[r2SCAN+rVV10] amorphous Al70B25Zr5 oxide (remark: a learned potential made the glass): S_vib at T = 300 K = 1.54 k_B per atom, zero point energy EZP = 100 meV per atom